DFT results

* orthorhombic vanadium(III) phosphate [Cmcm]: r2SCAN+U elastic stiffness C11 326 GPa, elastic stiffness C12 94.4 GPa, elastic stiffness C13 103 GPa, elastic stiffness C22 178 GPa, elastic stiffness C23 52.9 GPa, elastic stiffness C33 156 GPa
* ZrRhZn₂ [Pmmn]: DFT (r2SCAN) elastic stiffness C44 80.7 GPa, elastic stiffness C55 38.8 GPa, elastic stiffness C66 57.7 GPa
* Cs2SnAs2 [Ibam]: r2SCAN+rVV10 (remark: elastically unstable) elastic stiffness C44 -0.5 GPa, elastic stiffness C55 7.0 GPa, elastic stiffness C66 3.5 GPa
* BaCuMgF₇ [P2₁/c]: DFT (r2SCAN) elastic stiffness C11 93.8 GPa, elastic stiffness C12 50.6 GPa, elastic stiffness C13 45.2 GPa, elastic stiffness C22 106 GPa, elastic stiffness C23 41.6 GPa, elastic stiffness C33 130 GPa